Computed values

Hf4RhAg (No. 123); r2SCAN; density of electronic states at ε_F 0.51 per eV per atom
Y8AuSe4S3 (R-3m); r2SCAN; density of electronic states at ε_F 0.55 per eV per atom
triiron aluminide (No. 166); r2SCAN; density of electronic states at ε_F 0.45 per eV per atom
La5PtCu2 (I4/mcm); r2SCAN; density of electronic states at ε_F 0.79 per eV per atom
Nb6FeSn2 (P-62m); r2SCAN; density of electronic states at ε_F 0.62 per eV per atom
NiAl (C2/m); r2SCAN; density of electronic states at ε_F 0.36 per eV per atom
Zr2V4Ga3N3 (No. 15); r2SCAN; density of electronic states at ε_F 0.45 per eV per atom
Ca2InBiAs (P21/m); r2SCAN+rVV10; density of electronic states at ε_F 0.17 per eV per atom
KRh2SbP (No. 107); r2SCAN; density of electronic states at ε_F 0.27 per eV per atom
Dy2Fe3Si5 (No. 128); r2SCAN; density of electronic states at ε_F 0.28 per eV per atom
Y2ZnGa3 (No. 25); r2SCAN; density of electronic states at ε_F 0.49 per eV per atom
Ba2In2Al (No. 12); r2SCAN; density of electronic states at ε_F 0.44 per eV per atom
La11Cu4Si6 (No. 12); r2SCAN; density of electronic states at ε_F 0.51 per eV per atom
Ca2Cu3ZnGe4 (No. 115); r2SCAN; density of electronic states at ε_F 0.32 per eV per atom
Cs8Au5At (No. 82); r2SCAN; density of electronic states at ε_F 0.85 per eV per atom
Zn17In2 (No. 166); r2SCAN; density of electronic states at ε_F 0.30 per eV per atom
Ba3ZrIr2O9 (P63/mmc); r2SCAN; density of electronic states at ε_F 0.053 per eV per atom
EuRu2As2 (I4/mmm); r2SCAN; density of electronic states at ε_F 0.45 per eV per atom
WMo2 (No. 63); r2SCAN; density of electronic states at ε_F 0.48 per eV per atom
La5Ag4 (No. 12); r2SCAN; density of electronic states at ε_F 0.96 per eV per atom
TaNb6Ir (No. 200); r2SCAN; density of electronic states at ε_F 1.00 per eV per atom
Cu2RhSe2S (C2/m); r2SCAN; density of electronic states at ε_F 0.51 per eV per atom
Y2MgIr5B2 (No. 127); r2SCAN; density of electronic states at ε_F 0.29 per eV per atom
ScZrPdIn (P4mm); r2SCAN; density of electronic states at ε_F 0.70 per eV per atom
La6IrPt5 (No. 12); r2SCAN; density of electronic states at ε_F 0.47 per eV per atom
SrCaPt2Zn (No. 44); r2SCAN; density of electronic states at ε_F 0.43 per eV per atom
Y2Ag2Zn15 (No. 166); r2SCAN; density of electronic states at ε_F 0.34 per eV per atom
Hf4V2Ga3C3 (No. 15); r2SCAN; density of electronic states at ε_F 0.37 per eV per atom
ScAg8Zn2 (No. 12); r2SCAN; density of electronic states at ε_F 0.29 per eV per atom
TiNbPd (No. 164); r2SCAN; density of electronic states at ε_F 0.85 per eV per atom
HfCr6Ga6 (Imm2); r2SCAN; density of electronic states at ε_F 0.44 per eV per atom
Li7CuSi2 (No. 62); r2SCAN; density of electronic states at ε_F 0.18 per eV per atom